{"compound": "(11-20)-oriented LiCeCu2P2 surface", "space_group": "P-3m1", "system": "4.0 Å thick film", "method": "PBEsol", "spin polarization around the Fermi energy [%]": 93.48, "maximum atom-resolved spin moment [μ_B]": 0.795}
{"compound": "Ta3Ru4Al", "space_group": "R-3m", "system": "Mn-for-Ta substitution (Mn_Ta) (8-fold site), substitution level 1/12", "method": "HISS", "remark": "doubtful", "spin polarization around the Fermi energy [%]": 11.33, "total spin magnetic moment of the cell [μ_B]": 4.263}
{"compound": "MnFeCo2Ni4", "space_group": "P4/mmm", "system": "Ag-for-Co substitution (Ag_Co) (next to 4 Mn and 8 Ni), substitution level 1/8", "method": "r2SCAN", "spin polarization around the Fermi energy [%]": -50.22, "maximum atom-resolved spin moment [μ_B]": 3.594}
{"compound": "Ca5Ir3O12", "space_group": "P-62m", "system": "Fe-for-Ir substitution (Fe_Ir), substitution level 1/6", "method": "HSE06", "spin polarization around the Fermi energy [%]": -68.61, "total spin magnetic moment of the cell [μ_B]": 1, "maximum atom-resolved spin moment [μ_B]": 3.586}